Simulation summary

PBE run on MgCo6P4 [No. 187] finished: unit cell volume (Z = 1) = 125.2 Å³, volume per atom = 11.38 Å³
PBEsol run on InGa3P3Sb [No. 156] finished: unit-cell volume = 187.5 Å³, number of formula units Z = 1